With r2SCAN+rVV10, we obtain for Nb3SeS3 in P63/m a magnetic moment per formula unit of 0.00 μB.
With r²SCAN, we obtain for La3Pt4Al4 in Immm a total spin moment of 0.00 μB per formula unit.